Calculated properties

TiV2PdN (No. 123) | DFT (r2SCAN) | 3d-projected local density of states at the Fermi level per eV per titanium atom: 0.34 | 3d-projected local density of states at the Fermi level per eV per vanadium atom: 0.58 | 4d-projected local density of states at the Fermi level per eV per palladium atom: 0.16 | 2p-projected local density of states at the Fermi level per eV per nitrogen atom: 0.020
Sc5PtCu4 (No. 123) | DFT (r2SCAN) | 3d-projected local density of states at the Fermi level per eV per scandium atom: 0.71 | 5d-projected local density of states at the Fermi level per eV per platinum atom: 0.18 | 3d-projected local density of states at the Fermi level per eV per copper atom: 0.10
antiperovskite Pr3InN (No. 221) | r2SCAN+rVV10 | 5d-projected local density of states at the Fermi level per eV per praseodymium atom: 0.55 | 5s-projected local density of states at the Fermi level per eV per indium atom: 0.00 | 5p-projected local density of states at the Fermi level per eV per indium atom: 0.014 | 2p-projected local density of states at the Fermi level per eV per nitrogen atom: 0.047
Nb2Ru3In2 (No. 166) | DFT (r2SCAN) | 4d-projected local density of states at the Fermi level per eV per niobium atom: 0.32 | 4d-projected local density of states at the Fermi level per eV per ruthenium atom: 0.40 | 5s-projected local density of states at the Fermi level per eV per indium atom: 0.036 | 5p-projected local density of states at the Fermi level per eV per indium atom: 0.24
Sc6GaP2 (No. 71) | DFT (r2SCAN) | 3d-projected local density of states at the Fermi level per eV per scandium atom: 0.82 | 4s-projected local density of states at the Fermi level per eV per gallium atom: 0.010 | 4p-projected local density of states at the Fermi level per eV per gallium atom: 0.068 | 3p-projected local density of states at the Fermi level per eV per phosphorus atom: 0.053
TiW (No. 139) | DFT (r2SCAN) | 3d-projected local density of states at the Fermi level per eV per titanium atom: 1.37 | 5d-projected local density of states at the Fermi level per eV per tungsten atom: 0.87
KNb4O6 (P4/mmm) | DFT (r2SCAN) | 4d-projected local density of states at the Fermi level per eV per niobium atom: 0.59 | 2p-projected local density of states at the Fermi level per eV per oxygen atom: 0.055
Rh8Pd (I4/mmm) | DFT (r2SCAN) | 4d-projected local density of states at the Fermi level per eV per rhodium atom: 1.42 | 4d-projected local density of states at the Fermi level per eV per palladium atom: 0.68
Ca2Ir2Zn3Al (No. 8) | DFT (r2SCAN) | 3d-projected local density of states at the Fermi level per eV per calcium atom: 0.35 | 5d-projected local density of states at the Fermi level per eV per iridium atom: 0.43 | 3d-projected local density of states at the Fermi level per eV per zinc atom: 0.011 | 3p-projected local density of states at the Fermi level per eV per aluminum atom: 0.56
Y2AuSi (Amm2) | DFT (r2SCAN) | 4d-projected local density of states at the Fermi level per eV per yttrium atom: 0.45 | 5d-projected local density of states at the Fermi level per eV per gold atom: 0.047 | 3p-projected local density of states at the Fermi level per eV per silicon atom: 0.095
Mg3PdPt2 (No. 123) | DFT (r2SCAN) | 4d-projected local density of states at the Fermi level per eV per palladium atom: 0.090 | 5d-projected local density of states at the Fermi level per eV per platinum atom: 0.092
BaCu2GaGe (No. 129) | DFT (r2SCAN) | 5d-projected local density of states at the Fermi level per eV per barium atom: 0.61 | 3d-projected local density of states at the Fermi level per eV per copper atom: 0.15 | 4s-projected local density of states at the Fermi level per eV per gallium atom: 0.056 | 4p-projected local density of states at the Fermi level per eV per gallium atom: 0.67 | 4s-projected local density of states at the Fermi level per eV per germanium atom: 0.033 | 4p-projected local density of states at the Fermi level per eV per germanium atom: 0.74